Calculated properties

r2SCAN with HSE06 band edges run on monoclinic Na₂BeSiO₄ in P2₁/c, #14, substitutional Al impurity at the Be site, in the growth regime where the defect forms most readily (remark: further charges may be stable) finished: formation energy in the +1 charge state with the Fermi level at the valence band maximum = -3.50 eV, formation energy in the -1 charge state with the Fermi level at the valence band maximum = 8.97 eV
r2SCAN+rVV10 with HSE06 band edges run on rhombohedral SrCaTeSe in R3m, #160, substitutional F impurity at the Te site, in the growth regime where the defect forms most readily finished: formation energy in the +1 charge state with the Fermi level at the valence band maximum = -1.19 eV, formation energy in the 0 charge state with the Fermi level at the valence band maximum = 0.98 eV, formation energy in the -1 charge state with the Fermi level at the valence band maximum = 3.88 eV
r2SCAN with HSE06 band edges run on orthorhombic strontium lanthanum gallium oxide (SrLaGa₃O₇) in Cmm2, #35, O vacancy defect, Wyckoff 4d, x = 0.15, y = 0, z = 0.81, most favourable chemical potentials for this defect (remark: further charges may be stable) finished: formation energy in the +1 charge state with the Fermi level at the valence band maximum = -2.02 eV, formation energy in the 0 charge state with the Fermi level at the valence band maximum = 0.65 eV
r2SCAN with HSE06 band edges run on rhombohedral strontium nickel fluoride (SrNiF₆) in R3̄m, #166, substitutional Na impurity at the Sr site, in the growth regime where the defect forms most readily (remark: further charges may be stable) finished: formation energy in the 0 charge state with the Fermi level at the valence band maximum = 2.36 eV, formation energy in the -1 charge state with the Fermi level at the valence band maximum = 3.60 eV
r2SCAN with HSE06 band edges run on monoclinic Sr₂RhSbO₆ in P2₁/c, #14, substitutional Li impurity at the Sr site, in the growth regime where the defect forms most readily finished: formation energy in the 0 charge state with the Fermi level at the valence band maximum = 3.07 eV, formation energy in the -1 charge state with the Fermi level at the valence band maximum = 3.19 eV
r2SCAN with HSE06 band edges run on orthorhombic BaZn₂Si₂O₇ in Cmcm, #63, substitutional Ni impurity at the Zn site, in the growth regime where the defect forms most readily finished: formation energy in the 0 charge state with the Fermi level at the valence band maximum = 0.56 eV, formation energy in the -1 charge state with the Fermi level at the valence band maximum = 5.19 eV, formation energy in the -2 charge state with the Fermi level at the valence band maximum = 10.74 eV
r2SCAN with HSE06 band edges run on rhombohedral lead zirconium titanium oxide (Pb₂ZrTiO₆) in R3m, #160, Fe interstitial, in the growth regime where the defect forms most readily (remark: further charges may be stable) finished: formation energy in the +4 charge state with the Fermi level at the valence band maximum = -5.54 eV, formation energy in the +3 charge state with the Fermi level at the valence band maximum = -4.24 eV, formation energy in the +2 charge state with the Fermi level at the valence band maximum = -2.19 eV, formation energy in the +1 charge state with the Fermi level at the valence band maximum = 0.51 eV, formation energy in the 0 charge state with the Fermi level at the valence band maximum = 3.61 eV
r2SCAN with HSE06 band edges run on Co3InSnS2 in R-3m, F on S's site, in the growth that favours it most (remark: further charges may be stable) finished: formation energy in the +1 charge state with the Fermi level at the valence band maximum = 1.40 eV